DFT results

VLi2O2F (P-3m1, trigonal); r²SCAN+U; magnetic moment 0.00 μB/formula unit
GaPdRuMn (F-43m, cubic); DFT-r2SCAN; magnetic moment 0.00 μB/formula unit